DFT results

At the r2SCAN+U level, VKHBP2O9 in P-1 shows an energy above the hull (EAH) of 0.0 meV atom⁻¹ and a density ρ of 2.97 g cm⁻³. According to r2SCAN+rVV10, CsHTe in Amm2 has an energy above the hull (EAH) of 12 meV atom⁻¹, an atomization energy per atom of 2.60 eV atom⁻¹, a density ρ of 4.16 g cm⁻³ and a SOC-corrected formation energy of -0.722 eV atom⁻¹. According to r2SCAN+rVV10, AcLiNa2Br6 in R3 has an energy above the hull (EAH) of 83 meV atom⁻¹, an atomization energy per atom of 3.60 eV atom⁻¹, a density ρ of 4.09 g cm⁻³ and a SOC-corrected formation energy of -1.937 eV atom⁻¹. At the r2SCAN+U level, Li6V2O7 in P-1 shows an energy above the hull (EAH) of 22 meV atom⁻¹ and a density ρ of 3.17 g cm⁻³. At the r2SCAN+U level, MnMg6CaO8 in P4/mmm shows an energy above the hull (EAH) of 94 meV atom⁻¹ and a density ρ of 3.74 g cm⁻³. At the r2SCAN+U level, FeLaBa2O6 in Fm-3m shows an energy above the hull (EAH) of 39 meV atom⁻¹ and a density ρ of 6.32 g cm⁻³. According to r2SCAN+rVV10, Dy2BaTe4 in Pnma (remark: 4f levels left out) has an energy above the hull (EAH) of 0.0 meV atom⁻¹, a density ρ of 6.57 g cm⁻³ and a SOC-corrected formation energy of -1.824 eV atom⁻¹. Experimentally, BiVO4 (I41/amd) has a density of 6.25 g/cm³ (dreyerite, X-ray). According to r2SCAN, tetragonal zircon BiVO4 in I41/amd has an energy above the hull (EAH) of 0.0 meV atom⁻¹, an atomization energy per atom of 5.17 eV atom⁻¹, a density ρ of 6.26 g cm⁻³ and a SOC-corrected formation energy of -2.019 eV atom⁻¹. At the r2SCAN+rVV10 level, PuZnTlTe3 in Cmcm shows an energy above the hull (EAH) of 18 meV atom⁻¹, an atomization energy per atom of 3.40 eV atom⁻¹, a density ρ of 7.66 g cm⁻³ and a SOC-corrected formation energy of -0.812 eV atom⁻¹. According to r2SCAN+rVV10, CuLa3Se6 in P21/m has an energy above the hull (EAH) of 9 meV atom⁻¹, an atomization energy per atom of 5.14 eV atom⁻¹ and a density ρ of 6.14 g cm⁻³. According to r2SCAN+rVV10, C13H15NO5 in P-1 has an energy above the hull (EAH) of 191 meV atom⁻¹, an atomization energy per atom of 4.88 eV atom⁻¹ and a density ρ of 1.49 g cm⁻³. At the r2SCAN level, PdSi64 in R-3m shows an energy above the hull (EAH) of 29 meV atom⁻¹, an atomization energy per atom of 4.65 eV atom⁻¹ and a density ρ of 2.42 g cm⁻³.